[HSE06 + SOC] cadmium phosphide CdP4 (space group P21/c): 600 K conductivity-to-relaxation-time ratio (undoped) = 0.00022 ×10¹⁸ per Ω m s, 900 K conductivity-to-relaxation-time ratio (undoped) = 0.012 ×10¹⁸ per Ω m s
[r2SCAN] CuCr2WO8 (space group Cmmm): mean local plus induced spin moment per Cr atom = 1.5 μ_B
[r2SCAN+rVV10 with HSE06 band edges] Pnnm FeP2(101) on Fm-3m Na2S(111): valence band offset of FeP2 with respect to Na2S = 1.06 eV, conduction band offset of FeP2 with respect to Na2S = -0.913 eV
[r2SCAN with HSE06 band edges] Y2Mo3O12 (space group P-421m), Zr on Y's site, in the growth that favours it most (remark: further charges may be stable): defect formation energy at the valence band maximum (q = +1) = -2.64 eV, defect formation energy at the valence band maximum (q = 0) = 1.14 eV
[GFN1-xTB (tight binding)] 1T-NbSe2, at 8 GPa: theoretical energy band gap = 0.00 eV; vs observed: NbSe2 (2H, P63/mmc) at ambient pressure: band gap 0 eV (a metal, no gap)
[r2SCAN] Mn2Cu3Au4 (space group C2/m): shortest Cu–Au bond length = 2.64 angstrom, shortest Cu–Cu bond length = 2.64 angstrom, shortest Mn–Au bond length = 2.71 angstrom
[r2SCAN] La3Cu2In4 intermetallic (space group C2/m): ΔEf = -0.52 eV per atom
[r2SCAN] Li6TeS2 (space group I4/mmm): main component Vzz of the EFG tensor at Te = 11.4 ×10²¹ V/m², asymmetry parameter of the electric field gradient at Te = 0.00, main component Vzz of the EFG tensor at S = -1.16 ×10²¹ V/m², asymmetry parameter of the electric field gradient at S = 0.00, absolute value of eQV_zz/h at the sulfur nucleus = 1.94 MHz, max. NQR freq. (S) = 0.971 MHz
[r2SCAN+U and HSE06] TaVO4 (space group P21/c): strongest IR peak position = 523 cm^-1, IR intensity of the most intense mode = 1331 km/mol, sum of IR intensities = 9109 km/mol, highest polar longitudinal optical phonon frequency = 817 cm^-1
[AK13] barium magnesium silicide BaMgSi (space group Pnma), aluminum substituting for magnesium (Al_Mg), 1 in 8: theoretical maximum gap around the Fermi energy = 0.528 eV, theoretical energy of the lowest unoccupied state relative to the highest occupied state = 0.000 eV
[r2SCAN+rVV10] thallium gold chloride Tl2AuCl4 (space group P4/mmm): net magnetization = 0.00 Bohr magnetons per atom
[r2SCAN] Pd4Ag2Au3 intermetallic (space group C2/m): C46 = -0.3 GPa
[r2SCAN] mullite-type Al5O6(BO3): compression modulus = 174 GPa; vs observed: bulk modulus 148 GPa (ceramic, 99% dense)
[r2SCAN+rVV10] barium yttrium uranium sulfide Ba2YUS6 (space group P21/c): electron DOS mass mde = 4.8 m_e, 300 K effective density of conduction-band states NC = 2.6e+20 cm^-3, CB1–CB2 separation within the CBM spin channel = 0.00 eV, mdh* = 26 m_e, hole effective density of states (Nv) at room temperature = 3.3e+21 cm^-3, E(VB) − E(VB−1) in the spin channel of the valence-band maximum = 0.00 eV
[r2SCAN] Ca2Pd2Sn (space group Immm), 119Sn Mössbauer spectrum: isomer shift (IS) at the Sn site relative to CaSnO3 or SnO2 = 1.73 mm/s, ΔEQ(Sn) = -0.22 mm/s, main component Vzz of the EFG tensor at Sn = 2.40 ×10²¹ V/m², asymmetry parameter of the electric field gradient at Sn = 0.73
[r2SCAN] Cu2CdGeSeS3 (space group Cm): shear modulus μ = 28.4 GPa, modulus of elasticity in tension = 75.5 GPa, Poisson's coefficient ν = 0.33, ρ = 4.92 g/cm³, bulk modulus under hydrostatic loading = 73.5 GPa, universal anisotropy index A^U = 0.91